First-principles data

Q: What does r²SCAN give for Fe₂Pd₆Sb in Fmmm?
A: The formation energy is -0.23 eV per atom.